Simulation summary

crystal & symmetry & functional & density of states at the Fermi level [per eV per atom] \\
\hline
Sc$_3$Hf$_4$TaN$_8$ & R-3m & DFT-r2SCAN & 0.26 \\
Rh$_4$Cu$_3$ & I4/mmm & DFT-r2SCAN & 1.08 \\